We ran DFT (r2SCAN) on FeNi<sub>7</sub> (space group P-6m2) and found that its unit cell volume is 85.52 Å³, its number of atoms in the cell is 8 and its volume per atom is 10.69 Å³.